Computed values

According to DFT-r2SCAN, BaMg2O3 (Immm) has a lowest ω_opt(Γ) (< 0 if imaginary) of 112.0 cm⁻¹, a directionally averaged linear coefficient of thermal expansion (CTE) at 300 K of 10.57 10⁻⁶/K, a mode-averaged Grüneisen parameter at T = 300 K of 1.496, a heat capacity C_p at 300 K of 121.20 J/(mol K) and a standard entropy at 298.15 K of 120.96 J/(mol K). According to DFT-r2SCAN, Zr3Cu2Zn4 (Cccm) has a distance to the convex hull of 65 meV per atom, an energy of cohesion of 3.67 eV per atom, a density of states at the Fermi energy of 0.73 per eV per atom, an unrenormalised electronic heat capacity coefficient of 15.57 mJ/(mol K²) and a volumetric mass density of 7.42 g/cc. At the DFT-r2SCAN level, VCr3Al2C2 (P3m1) shows a distance to the convex hull of 48 meV per atom, an energy of cohesion of 4.93 eV per atom, a density of states at the Fermi energy of 0.53 per eV per atom, an unrenormalised electronic heat capacity coefficient of 10.08 mJ/(mol K²) and a volumetric mass density of 5.16 g/cc. According to DFT-r2SCAN, orthorhombic Y6Zn2Ga (Immm, no. 71) has a distance to the convex hull of 51 meV per atom, an energy of cohesion of 3.70 eV per atom, a density of states at the Fermi energy of 0.77 per eV per atom, an unrenormalised electronic heat capacity coefficient of 16.38 mJ/(mol K²) and a volumetric mass density of 5.08 g/cc. At the PBEsol+DMFT level, the (11-20) surface of IrCo (P-6m2) (6.6 Å film) shows a coefficient of the T-linear term in the electronic heat capacity of 41.88 mJ/(mol K²). According to DFT-r2SCAN, monoclinic Y2Cu3Ga2 (C2/m, no. 12) has a distance to the convex hull of 63 meV per atom, an energy of cohesion of 4.10 eV per atom, a density of states at the Fermi energy of 0.47 per eV per atom, an unrenormalised electronic heat capacity coefficient of 7.70 mJ/(mol K²) and a volumetric mass density of 6.76 g/cc. At the DFT-r2SCAN level, monoclinic K3Sc2PaS6 (C2/m, no. 12) shows a distance to the convex hull of 34 meV per atom, an energy of cohesion of 4.82 eV per atom, a density of states at the Fermi energy of 0.47 per eV per atom, an unrenormalised electronic heat capacity coefficient of 13.4 mJ/(mol K²), a volumetric mass density of 3.60 g/cc and an energy of formation including the spin-orbit interaction of -1.923 eV per atom. According to DFT-r2SCAN, monoclinic CoRh6Pt2 (C2/m, no. 12) has a distance to the convex hull of 28 meV per atom, an energy of cohesion of 5.44 eV per atom, a density of states at the Fermi energy of 1.24 per eV per atom, an unrenormalised electronic heat capacity coefficient of 26.28 mJ/(mol K²), a volumetric mass density of 14.17 g/cc and an energy of formation including the spin-orbit interaction of -0.023 eV per atom. At the DFT-r2SCAN level, orthorhombic LaAg5Se4 (Immm, no. 71) shows a distance to the convex hull of 52 meV per atom, an energy of cohesion of 3.48 eV per atom, a density of states at the Fermi energy of 0.003 per eV per atom, an unrenormalised electronic heat capacity coefficient of 0.07 mJ/(mol K²) and a volumetric mass density of 6.76 g/cc. At the DFT-r2SCAN level, MoFe6Al5 (Cmmm) shows a distance to the convex hull of 119 meV per atom, an energy of cohesion of 4.44 eV per atom, a density of states at the Fermi energy of 0.55 per eV per atom, an unrenormalised electronic heat capacity coefficient of 15.5 mJ/(mol K²) and a volumetric mass density of 6.30 g/cc. At the PBEsol+DMFT level, a (110)-oriented surface of tetragonal Hf5VRu4 (P4/mmm, no. 123) (4.5 Å thick) (remark: not the ground state) shows a coefficient of the T-linear term in the electronic heat capacity of 20.61 mJ/(mol K²). At the PET-OMAD-S (machine-learned potential) level, rhombohedral BeHgS2 (R3m, no. 160) shows a lowest ω_opt(Γ) (< 0 if imaginary) of 61.15 cm⁻¹, a directionally averaged linear coefficient of thermal expansion (CTE) at 300 K of 6.841 10⁻⁶/K, a linear thermal expansion coefficient perpendicular to the c axis at 300 K of 14.05 10⁻⁶/K, an α_c at 300 K of -7.577 10⁻⁶/K, a mode-averaged Grüneisen parameter at T = 300 K of 0.717 and a heat capacity C_p at 300 K of 86.44 J/(mol K).